{"formula": "AgCu2PS4(110) [Pmn2_1]/SnO2(100) [P4_2/mnm] interface", "xc": "r2SCAN+rVV10 with HSE06 band edges", "valence band offset Ev(AgCu2PS4) − Ev(SnO2) [eV]": 2.75, "conduction band offset Ec(AgCu2PS4) − Ec(SnO2) [eV]": 2.39}
{"formula": "Mg2Ir2Ge", "sg": "Immm", "case": "193Ir Mössbauer spectrum", "xc": "r²SCAN", "isomer shift (IS) at the Ir site relative to Ir metal [mm/s]": 0.78}
{"formula": "Pt2Sn3/α-Ga2O3(0001) interface", "xc": "r2SCAN with HSE06 band edges", "remark": "this method failed its lab check", "Schottky barrier height for electrons [eV]": 0.63, "Schottky barrier height for holes [eV]": 3.99}
{"formula": "Zr10N11", "sg": "P-3m1, #164", "xc": "r²SCAN", "ρ [g/cm^3]": 6.89, "cohesive energy per atom [eV per atom]": 7.02, "DOS(EF) [per eV per atom]": 0.237}
{"formula": "FrK2F3", "sg": "P-3m1, #164", "case": "+2.4% [0001] uniaxial strain, lateral dimensions fixed", "xc": "LAK", "calculated lowest direct bandgap [eV]": 5.819}
{"formula": "MgHgS2", "sg": "P3m1", "xc": "r²SCAN", "maximum polar-mode LO frequency ωLO [1/cm]": 378}
{"formula": "Co4As3P", "sg": "Pm, #6", "xc": "r²SCAN", "cobalt 3d density of states at the Fermi energy per eV per cobalt atom": 0.44, "arsenic 4s density of states at the Fermi energy per eV per arsenic atom": 0.036, "arsenic 4p density of states at the Fermi energy per eV per arsenic atom": 0.17, "phosphorus 3p density of states at the Fermi energy per eV per phosphorus atom": 0.16}
{"formula": "HfMnAuRh", "sg": "F-43m", "case": "on the lattice of HfMnIrRh", "xc": "LAK", "DOS within ~0.2 eV of EF [states/eV per atom]": 0.539, "average vF [10⁵ m/s]": 6.353, "spin polarisation of the electronic states near the Fermi level [%]": -15.34, "largest atomic spin magnetic moment [μ_B]": 4.094}